Task: estimate the HSE06 with spin-orbit coupling result for LiCuCdSiSe4 (space group I-4).
Answer: band gap with spin-orbit coupling in HSE06 2.36 eV, split-off energy of the valence edge in HSE06 0.248 eV, spin splitting at the valence edge in HSE06 0.000 meV, linear coefficient of the valence edge's spin splitting in HSE06 0.08 eV Å, share of Rashba's pattern in the valence edge's spins in HSE06 0.00 % and spin splitting at the conduction edge in HSE06 0.000 meV